Within r2SCAN, Hf3Fe4As4 (space group No. 6) is found to have a calculated band gap with spin-orbit coupling of 0.00 eV.
Sr2ZrO2S2 (space group No. 139) was studied in CAM-B3LYP, where its calculated smallest direct gap equals 6.418 eV and its median energy of the optical transitions equals 11.09 eV.
Within r2SCAN, the C-H pair (C(Si)–H(i)) in zinc-blende Si0.5Ge0.5 (ordered alloy) (remark: C_Si–H_i(+1) can rearrange into a lower defect; C_Si–H_i can rearrange into a lower defect) is found to have a transition level above valence band (+1/0) of -0.04 eV.
BaWO2F4 (space group P2/c) was studied in r2SCAN, where its mean Bader basin volume (Ba) equals 24.3 Å³, its mean Bader basin volume (W) equals 9.0 Å³, its mean Bader basin volume (O) equals 17.4 Å³ and its mean Bader basin volume (F) equals 14.2 Å³.
W2CoRh (space group No. 139) was studied in r2SCAN, where its field gradient Vzz (Rh) equals -2.60 ×10²¹ V/m² and its field gradient's asymmetry (Rh) equals 0.00.
Within HSE06, MnVBr4 (space group No. 10) is found to have a calculated least direct gap of 3.98 eV.
Within r2SCAN, K2TiMo3O12 (space group No. 166) is found to have an energy above hull of 82 meV/atom, a cohesive energy of 5.50 eV/atom and a density of 3.77 g/cm³.
Within r2SCAN, ScSbSe2S (space group No. 62) is found to have a formation energy of -1.1 eV/atom.
Within rev-vdW-DF2, La2PdZnAs2O2 (space group No. 115) (-0.8% uniaxial deformation along [100]) is found to have a density of states within about 0.2 eV of the Fermi level of 0.451 states/eV per atom.
Within r2SCAN, SrRhPdGa2 (space group I-4m2) is found to have a states at the Fermi level per eV per atom of its element (Sr 4d) of 0.37, a states at the Fermi level per eV per atom of its element (Rh 4d) of 0.36, a states at the Fermi level per eV per atom of its element (Pd 4d) of 0.11, a states at the Fermi level per eV per atom of its element (Ga 4s) of 0.053 and a states at the Fermi level per eV per atom of its element (Ga 4p) of 0.41.
Within r2SCAN, Mn2FeCuN (space group No. 123) is found to have a resistivity times mean free path along worst axis of 19.7 ×10⁻¹⁶ Ω m² and a spin polarisation of current of 45 %.
Ba9Pb3N2 (space group P-3m1) was studied in r2SCAN, where its wavelength (dip in reflectance) equals 480 nm and its reflectance (dip in reflectance) equals 39 %.
SrThN2 (space group No. 166) was studied in r2SCAN, where its volume equals 18 Å³/atom.
Within r2SCAN, half-Heusler ZrCoBi is found to have a largest Pockels coefficient of 0.75 pm/V, a largest n3r of 60.1 pm/V, a largest n3r over the permittivity along the field of 2.13 pm/V and a refractive index of 4.317.
The Ge-Zr pair (GeLa–ZrLa) in A-lanthanum sesquioxide was studied in r2SCAN (remark: Ge_La–Zr_La(0) has rearranged away from the named sites; the host may rearrange around Ge_La–Zr_La(0)), where its transition level above valence band (+2/0) equals 2.50 eV and its transition level above valence band (0/-2) equals 3.65 eV.
Sr3SnOS4 (space group No. 62) was studied in r2SCAN, where its density equals 3.71 g/cm³, its energy above competing phases equals 140 meV/atom and its cohesive energy equals 4.50 eV/atom.
RbNaZnBr4 (space group No. 11) was studied in r2SCAN+rVV10, where its distance to the next valence band equals 0.08 eV.
Within PBEsol on HSE06 bands + spin-orbit coupling, mobile electrons in cubic boron monoarsenide (remark: The power factor isn't converged with the carriers' mesh of wavevectors) is found to have a density of states mass of all valleys at 300 K of 1.2 m_e, an effective density of states at 300 K of 3.2 ×10¹⁹ per cm³, a modelled Seebeck coefficient at 1e18 per cm3 at 300 K of -440 μV/K, a modelled highest power factor at 300 K of 200 μW/(cm K²), an electronic permittivity of 8.80 and a static permittivity of 8.9.
Au3Bi (space group No. 59) was studied in r2SCAN, where its permittivity at 633 nm (ε1) equals -7.0 and its permittivity at 633 nm (ε2) equals 21.
Within r2SCAN+rVV10, a CrB-type TaB (010)/hexagonal WC (10-10) junction is found to have a work of separation of 5.83 J/m², a shortest distance across of 2.02 Å and a contact potential of -1.03 eV.
Within r2SCAN shifted to the HSE06 gap, K2CaTiO4 (space group No. 31) is found to have a refractive index at long wavelengths of 1.69, an electronic permittivity of 2.87, a refractive index at 589 nm of 1.72, a birefringence at long wavelengths of 0.017, a birefringence at 589 nm of 0.020 and a Abbe number of 36.
Within r2SCAN, F interstitial at the PtSi(110)/Si(111) interface (1.3×10¹⁴/cm²) (remark: another sort of site lies lower; a nearly equal site gives another shift; an idealized interface; this method failed its lab check) is found to have a segregation energy (from the interior of Si) of -1.72 eV, a segregation energy (from the interior of PtSi) of -2.68 eV, a partition energy (inside PtSi less inside Si) of 0.96 eV and a shift of the electron barrier (doped less clean) of 0.02 eV.
Zr2TiSe3Te3 (space group No. 156) was studied in HSE06+D3(BJ), where its calculated band gap equals 0.0 eV.
Within r2SCAN, Hf2Cr3Si (space group No. 166) is found to have a plasma frequency of 2.60 eV, a rms Fermi velocity of 2.16 ×10⁵ m/s, a resistivity times mean free path of 17.7 ×10⁻¹⁶ Ω m², a lowest plasma frequency of 2.54 eV, a highest plasma frequency of 2.63 eV and a resistivity times mean free path along best axis of 16.8 ×10⁻¹⁶ Ω m².